Simulation summary

Compound, Space group, Functional, Result
C3H4N4Na2O7, C2/c, r2SCAN+rVV10, elastic tensor component C11 59.1 GPa; elastic tensor component C12 22.6 GPa; elastic tensor component C13 30.0 GPa; elastic tensor component C22 32.7 GPa; elastic tensor component C23 16.6 GPa; elastic tensor component C33 71.0 GPa
potassium vanadium oxide (KV4O8), C2/m, r2SCAN+U, elastic tensor component C44 83.9 GPa; elastic tensor component C55 26.7 GPa; elastic tensor component C66 71.6 GPa; elastic tensor component C15 -15.3 GPa; elastic tensor component C25 -2.0 GPa; elastic tensor component C35 5.6 GPa
Ca2LaSbO6, R-3, r²SCAN, elastic tensor component C15 -13.9 GPa
lanthanum copper tin sulfide (La3CuSnS7), P6_3, r²SCAN, elastic tensor component C11 108 GPa; elastic tensor component C12 34.4 GPa; elastic tensor component C13 47.7 GPa; elastic tensor component C33 60.0 GPa; elastic tensor component C44 32.8 GPa
Sr2Pd4Ga3Sb, P-4m2, r²SCAN, elastic tensor component C11 127 GPa; elastic tensor component C12 51.7 GPa; elastic tensor component C13 75.4 GPa; elastic tensor component C33 115 GPa; elastic tensor component C44 29.5 GPa; elastic tensor component C66 14.2 GPa
barium strontium rhodium oxide (BaSr2RhO5), Immm, r²SCAN, elastic tensor component C11 268 GPa; elastic tensor component C12 53.8 GPa; elastic tensor component C13 68.1 GPa; elastic tensor component C22 203 GPa; elastic tensor component C23 65.6 GPa; elastic tensor component C33 224 GPa
RuSeS, Fdd2, r²SCAN, elastic tensor component C11 237 GPa; elastic tensor component C12 62.0 GPa; elastic tensor component C13 119 GPa; elastic tensor component C22 366 GPa; elastic tensor component C23 65.0 GPa; elastic tensor component C33 270 GPa
C14H18O2, P-1, r2SCAN+rVV10, elastic tensor component C45 1.3 GPa; elastic tensor component C46 2.3 GPa; elastic tensor component C56 0.6 GPa
intermetallic Nb2RhAu, P4/mmm, r²SCAN, elastic tensor component C11 283 GPa; elastic tensor component C12 214 GPa; elastic tensor component C13 154 GPa; elastic tensor component C33 369 GPa; elastic tensor component C44 135 GPa; elastic tensor component C66 153 GPa
intermetallic LaAu6Al4, P-6m2, r²SCAN, elastic tensor component C11 177 GPa; elastic tensor component C12 107 GPa; elastic tensor component C13 86.1 GPa; elastic tensor component C33 178 GPa; elastic tensor component C44 39.6 GPa
lanthanum yttrium silver antimonide (LaYAg2Sb4), P4mm, r2SCAN+rVV10, elastic tensor component C11 125 GPa; elastic tensor component C12 59.7 GPa; elastic tensor component C13 50.3 GPa; elastic tensor component C33 86.5 GPa; elastic tensor component C44 36.2 GPa; elastic tensor component C66 53.6 GPa
intermetallic Y3VPt12, P4/mmm, r²SCAN, elastic tensor component C11 280 GPa; elastic tensor component C12 160 GPa; elastic tensor component C13 156 GPa; elastic tensor component C33 279 GPa; elastic tensor component C44 97.6 GPa; elastic tensor component C66 100 GPa
Fe4RhPt, Cmmm, r²SCAN, elastic tensor component C11 316 GPa; elastic tensor component C12 163 GPa; elastic tensor component C13 136 GPa; elastic tensor component C22 253 GPa; elastic tensor component C23 165 GPa; elastic tensor component C33 314 GPa
NbNi2B2, Cmc21, r²SCAN, elastic tensor component C44 164 GPa; elastic tensor component C55 195 GPa; elastic tensor component C66 174 GPa
intermetallic Ti2RhPt9, P4/mmm, r²SCAN, elastic tensor component C11 353 GPa; elastic tensor component C12 209 GPa; elastic tensor component C13 201 GPa; elastic tensor component C33 356 GPa; elastic tensor component C44 120 GPa; elastic tensor component C66 136 GPa
calcium niobium oxide (CaNbO3), Pnma, r²SCAN, elastic tensor component C11 283 GPa; elastic tensor component C12 110 GPa; elastic tensor component C13 157 GPa; elastic tensor component C22 334 GPa; elastic tensor component C23 99.0 GPa; elastic tensor component C33 268 GPa
BaRhBN, P4/nmm, r²SCAN, elastic tensor component C11 155 GPa; elastic tensor component C12 117 GPa; elastic tensor component C13 60.8 GPa; elastic tensor component C33 147 GPa; elastic tensor component C44 30.3 GPa; elastic tensor component C66 83.4 GPa
intermetallic Ho2Co2Al, Immm, r²SCAN, elastic tensor component C44 23.9 GPa; elastic tensor component C55 41.7 GPa; elastic tensor component C66 37.1 GPa
mercury zinc selenide (HgZnSe2), Cm, r2SCAN+rVV10 and r2SCAN, elastic tensor component C46 6.4 GPa
yttrium scandium chromium oxide (YScCr2O6), R3, r2SCAN+U and HSE06, elastic tensor component C11 342 GPa; elastic tensor component C12 167 GPa; elastic tensor component C13 121 GPa; elastic tensor component C33 207 GPa; elastic tensor component C44 106 GPa; elastic tensor component C14 -12.1 GPa
Mn3CrO8, P63mc, r2SCAN+U and HSE06, elastic tensor component C11 304 GPa; elastic tensor component C12 104 GPa; elastic tensor component C13 93.3 GPa; elastic tensor component C33 228 GPa; elastic tensor component C44 60.1 GPa
intermetallic La6RuRh2Ir, R3, r²SCAN, elastic tensor component C15 -1.1 GPa
erbium manganese oxide (ErMn2O5), Pbam, r2SCAN+U, elastic tensor component C11 211 GPa; elastic tensor component C12 114 GPa; elastic tensor component C13 124 GPa; elastic tensor component C22 376 GPa; elastic tensor component C23 124 GPa; elastic tensor component C33 382 GPa
intermetallic La3In2Al, P-3m1, r²SCAN, elastic tensor component C11 99.0 GPa; elastic tensor component C12 34.4 GPa; elastic tensor component C13 22.1 GPa; elastic tensor component C33 111 GPa; elastic tensor component C44 21.5 GPa; elastic tensor component C14 -15.4 GPa